Simulation summary

Ti2(PO4)3 [R-3c] / r2SCAN / Drude plasma frequency: 0.81 eV / root-mean-square Fermi velocity: 0.89 ×10⁵ m/s / ρλ: 75.1 ×10⁻¹⁶ Ω m² / minimum plasma energy ħω_p: 0.76 eV / highest plasma frequency ωp in any direction: 0.89 eV / resistivity–mean free path product along the best axis: 61.9 ×10⁻¹⁶ Ω m²
CuZnAs [P63mc, #186], (11-20)-plane biaxial strain: +0.8% / PET-MAD-S 1.6 (machine-learned potential) / cell volume per atom: 18.1 Å3/atom
wurtzite-stannite Cu2ZnSiS4 / MGGAC / median of the optical transition energies: 6.819 eV
Ag2CuSn [F-43m, #216] / r2SCAN / volume-normalized absorption cross section of a small nanosphere in water (400–700 nm): 13 μm²/μm³ / volume-normalized absorption cross section of a small nanosphere in water (700–1350 nm): 6.1 μm²/μm³
Th2Ag (101) surface [I4/mcm, #140], top layer Th, then Ag / r2SCAN / surface energy σ: 1.26 J/m2
FeAsO4 [I-4, #82] / r²SCAN + SOC / magnetocrystalline anisotropy K: -0.22 MJ/m³ / E_MAE: -0.15 meV per magnetic atom
PrNHCl [Pnma, #62] / rev-vdW-DF2 / cell volume per atom: 15.8 Å3/atom
Gd3(BO3)S3 [P-1] / r2SCAN / stiffness coefficient c11: 160 GPa / stiffness coefficient c12: 61.6 GPa / stiffness coefficient c13: 72.7 GPa / stiffness coefficient c22: 170 GPa / stiffness coefficient c23: 69.4 GPa / stiffness coefficient c33: 160 GPa
CaMg10Ag2 [Fmmm] / r2SCAN / interband contribution to ε2 at 3 eV: 4.7 / interband contribution to ε2 at 5 eV: 1.5
KAuSn [Pnma, #62] / r2SCAN / net spin moment: 0.00 μB/atom
C10H6Ga2F4N4 [C2/m, #12] / r²SCAN+D3(BJ) / cell volume per atom: 11.7 Å3/atom
Y2GeO5 [C2/c, #15], temperature: 600 K / r2SCAN / third-order force as a percentage of the second-order force for classical thermal displacements: 21 / percentage contribution of four-phonon processes to the scattering of heat-carrying phonons: 14 / wave-like tunneling share of κL in percent: 37
La2Zn7Al [P-4m2, #115] / r2SCAN / interband contribution to ε2 at 0.5 eV: 65 / interband contribution to ε2 at 0.75 eV: 43 / interband contribution to ε2 at 1 eV: 27 / interband contribution to ε2 at 1.25 eV: 22 / interband contribution to ε2 at 1.5 eV: 17 / interband contribution to ε2 at 2 eV: 18
La6TiNbBi10 [P-31m, #162], (0001)-plane biaxial strain: +1% / r2SCAN / cell volume per atom: 30.4 Å3/atom
Rb3Ce2NpS6 [C2/m], 237Np Mössbauer spectrum / r²SCAN+rVV10 / Np isomer shift δ (vs. NpAl2): 23 mm/s
La3AuAl3 [C2/m] / r2SCAN / shortest Al–Al distance: 2.64 Å / nearest-neighbour bond length d(Au–Al): 2.69 Å / nearest-neighbour bond length d(La–Al): 3.24 Å
Ca5Ir3O12 [P-62m], at 600 K / r2SCAN / third-order force as a percentage of the second-order force for classical thermal displacements: 22 / percentage contribution of four-phonon processes to the scattering of heat-carrying phonons: 14 / wave-like tunneling share of κL in percent: 9
ZnSnSb2 [I-42d, #122], (110)-plane biaxial strain: -3% / HSE06 / cell length a: 6.295 Å / c lattice constant: 12.30 Å / density: 5.831 g/cc / mean nearest-neighbour (NN) spacing: 2.650 Å / shortest bond length from Sn to its first coordination sphere: 2.778 Å / largest Sn–ligand distance in the first coordination shell: 2.808 Å [measured: unstrained ZnSnSb2 (chalcopyrite, I-42d): a = 6.273, c = 12.546 Å (298 K), density 5.752 g/cm³ (X-ray)]
Pr3Ni2Ga2 [Pbcm, #57] / r2SCAN / 4p-projected electron count per Ga site in the occupied bands: 2.4 / occupied Ga 4p band centre relative to EF: -1.95 eV
TlMgInCl6 [P312, #149] / PBEsol / Debye temperature from elastic constants: 166.1 K
Rb2TlMo3F12 [C2/m, #12] / r²SCAN+U / magnitude of the spin contribution to the molybdenum magnetic moment in the presence of SOC: 1.70 μ_B / total spin moment (SOC included): 3.00 μB per formula unit
Ca3GaAs3 [Pnma, #62] / HSE06 with spin-orbit coupling where it matters, at 300 K / hole density-of-states effective mass (HSE06): 0.38 m0
C9H14GdN3O10 [P-1, #2] / r²SCAN + SOC / total spin magnetisation (μ₀M_spin): 0.24 T
LiNiCoF6 [P42nm] / r²SCAN+U / stiffness coefficient c11: 123 GPa / stiffness coefficient c12: 83.3 GPa / stiffness coefficient c13: 61.6 GPa / stiffness coefficient c33: 162 GPa / stiffness coefficient c44: 44.1 GPa / stiffness coefficient c66: 78.0 GPa
Sm4Mg3Co2 [P2/m, #10] / r2SCAN / electronic DOS at the Fermi energy: 0.76 per eV per atom
KSb4F13 (100) surface [I-4, #82], top layer F, then Sb, F, F, F, F and F, from the bulk band edges / HSE06 / surface electron affinity χ: 2.15 eV
Han blue (BaCuSi4O10) / r²SCAN shifted to the HSE06 gap / direct absorption onset at α = 1 μm⁻¹: 5.36 eV / theoretical offset of the absorption onset above the band gap: 0.68 eV / direct absorption onset at α = 10 μm⁻¹: 6.28 eV / direct optical absorption coefficient α at λ = 589 nm: 0.00 per μm / maximum theoretical PV efficiency for a 0.5-micrometer-thick absorber (direct absorption only): 0.0 %
CaSc2Pd3 [P4/mmm, #123] / r2SCAN / spectral extent of optical hyperbolicity: 0.00 eV / interband ε2 averaged over 800–2500 nm: 24
Bi2FeGaO6 [Cm] / r²SCAN+U / highest spin moment in any atom-centred sphere: 3.76 μ_B
ZrSnSe4 [P21/m, #11], 2D sheet, thickness 1 layer / HSE06+D3 / cleavage energy: 0.22 J/m2
In(SeO3)Cl [Pbca] / HSE06 / theoretical E_gap: 5.01 eV
CsLi2(NH2)3 [Cmcm, #63] / r²SCAN+rVV10 shifted to the HSE06 gap / index of refraction along a at a wavelength of 589 nm: 1.66 / refractive index nb at 589 nm: 1.66 / refractive index nc at 589 nm: 1.74